Computed values

When Au2PbSb2 (space group C2/m, #12) is calculated with PET-OMAD-S (machine-learned potential), the volume of the conventional unit cell is 245.5 Å³ and the number of atoms in the cell is 10.